HfN(100)/ML Bi2Te3 contact by r²SCAN+rVV10 => work of separation without relaxation 1.31 J m-2, monolayer–substrate separation 2.92 Å, work function Φ of the contact 2.27 eV, ΔE_vac on adding the sheet 1.77 eV